{"formula": "Zn2GeS4", "sg": "I-4, no. 82", "case": "temperature: 300, carriers: holes, doping: 19", "xc": "derived from HSE06 and from r2SCAN's bands with HSE06's correction to the gap (with spin-orbit coupling)", "computed electronic band gap Eg with SOC included [eV]": 3.08}
{"formula": "CdBeGeSe4", "sg": "I-4, no. 82", "case": "temperature: 300, carriers: holes, doping: 19", "xc": "derived from HSE06 and from r2SCAN's bands with HSE06's correction to the gap (with spin-orbit coupling)", "computed electronic band gap Eg with SOC included [eV]": 2.66}